RbHgAlF6 (rubidium mercury aluminum fluoride) [P312]; r²SCAN; cell volume (Z = 1) 157.9 Å³
chromium diarsenide [C2/m]; AM05; unit cell volume 176.0 Å³; number of formula units Z 4
C22H30FeO4 [P-1]; r²SCAN+rVV10; conventional cell volume 479.4 Å³; number of atoms in the cell 57
intermetallic Ti2TaW3 [Cmmm]; r²SCAN; volume of the unit cell 194.6 Å³; number of formula units Z 2
TaSnSe4 (tantalum tin selenide) [P2/m]; PBE+D3(BJ); unit cell volume (Z = 1) 144.8 Å³; volume per atom 24.14 Å³
LiMgH2 (lithium magnesium hydride) [P4/mmm]; MACE-MPA-0 (machine-learned potential); unit cell volume (4 atoms) 46.74 Å³
caesium iodate [R3m]; PET-OMAD-S (machine-learned potential); unit cell volume (hexagonal axes, Z = 3) 292.9 Å³; volume per atom 19.53 Å³
In2SSe [Cm]; PBE+D3(BJ); volume of the unit cell 195.7 Å³; number of formula units Z 2; volume per atom 24.46 Å³